DFT results

When tetragonal K₂MnCrO₄ in I4̄, No. 82 is calculated with DFT-r2SCAN, the net moment is 0.38 μB/atom.